First-principles data

[r²SCAN] Ba2MgO2Cl2 (space group C2/m): electron effective mass = 0.40 electron masses